Simulation summary

When V3Sn in Pm-3n, #223 is calculated with r2SCAN, the normalized volume derivative of the magnetic moment, (V/M)(dM/dV) is 2.36 and the bulk modulus of elasticity is 117 GPa.
We ran r2SCAN on NiTi2Te4 in C2/m, #12 and found that its normalized volume derivative of the magnetic moment, (V/M)(dM/dV) is 8.46 and its bulk modulus of elasticity is 46.4 GPa.